Compound & Symmetry & Method & Result \\
\hline
Ga4Al2P5N & C2 & PBEsol & unit cell volume (Z = 2) 439.1 Å³ \\
Ba2PbCoO6 & Fm-3m & r2SCAN+U & unit cell volume 549.2 Å³; number of atoms in the cell 40; volume per atom 13.73 Å³ \\
TaFeNi2 & I4/mmm & PET-OMat-S (machine-learned potential) & cell volume V (Z = 2) 99.98 Å³ \\
La2Mo2Al2C & C2/m & PBEsol & volume of the conventional unit cell 280.6 Å³; number of formula units Z 2 \\
La2Pt2IBr & C2/m & r2SCAN+D3(BJ)-ATM & unit cell volume 753.1 Å³; number of formula units Z 4 \\
Ti2NbSnS8 & P-1 & PBE+D3(BJ) & unit-cell volume 235.8 Å³; number of formula units Z 1 \\
Cu8SF6 & R-3 & PBEsol & conventional cell volume (hexagonal axes) 535.5 Å³; number of formula units Z 3; volume per atom 11.90 Å³ \\
CuSe2Cl & P21/c & r2SCAN+rVV10 & conventional cell volume 372.3 Å³; number of atoms in the cell 16; volume per atom 23.27 Å³ \\